First-principles data

Task: estimate the r²SCAN result for KNaMoO2F4 (P4/nmm, no. 129).
Answer: conventional cell volume 294.3 Å³ and number of atoms in the cell 18

Task: estimate the SevenNet-0 (machine-learned potential) result for HfMn2 (P63/mmc).
Answer: volume of the unit cell (Z = 4) 169.6 Å³ and volume per atom 14.13 Å³

Task: estimate the BEEF-vdW result for LaCoGe6 (P4/mmm).
Answer: unit cell volume 160.5 Å³, number of formula units Z 1 and volume per atom 20.06 Å³

Q: What does GGA-PBEsol give for AgIn (C2/m, no. 12)?
A: The unit-cell volume is 80.92 Å³ and the number of atoms in the cell is 4.

Q: What does PET-OMat-S (machine-learned potential) give for MgYGaSnN4 (Pm)?
A: The conventional cell volume (Z = 1) is 117.0 Å³.

Task: estimate the PET-OMAD-S (machine-learned potential) result for KZnP (P63/mmc, no. 194).
Answer: conventional cell volume (6 atoms) 142.4 Å³ and volume per atom 23.73 Å³

Q: What does PET-OMat-S (machine-learned potential) give for TlMgInCl6 (P312, no. 149)?
A: The volume of the unit cell is 274.0 Å³ and the number of formula units Z is 1.

Task: estimate the GGA-PBE result for SiHfO4 (P4/nbm, no. 125).
Answer: volume of the conventional unit cell (12 atoms) 117.8 Å³ and volume per atom 9.813 Å³

Task: estimate the PET-OMat-S (machine-learned potential) result for Ca2CoPtN (P4/mmm, no. 123).
Answer: unit cell volume 87.87 Å³, number of formula units Z 1 and volume per atom 17.57 Å³

Task: estimate the r²SCAN result for RuPdAlSi (P4/mmm, no. 123).
Answer: unit cell volume (Z = 4) 240.2 Å³

Task: estimate the r²SCAN result for Th2Se5 (Pbcn).
Answer: unit cell volume (28 atoms) 692.2 Å³ and volume per atom 24.72 Å³

Q: What does r²SCAN give for Ti2Mo3S10 (Cm, no. 8)?
A: The unit cell volume (Z = 2) is 576.3 Å³.

Q: What does vdW-DF3-opt1 give for Ag2CuIn2 (I4/mmm, no. 139)?
A: The volume of the unit cell is 185.8 Å³ and the number of atoms in the cell is 10.

Task: estimate the GGA-PBEsol result for Ga2In3As3Sb2 (Imm2).
Answer: conventional cell volume 566.1 Å³, number of atoms in the cell 20 and volume per atom 28.31 Å³

Q: What does r²SCAN give for rubidium oxide (P42/mnm, no. 136)?
A: The unit cell volume (Z = 2) is 182.0 Å³ and the volume per atom is 30.34 Å³.

Task: estimate the GGA-PBEsol result for Ge3P4 (P31c, no. 159).
Answer: cell volume 595.4 Å³ and number of formula units Z 4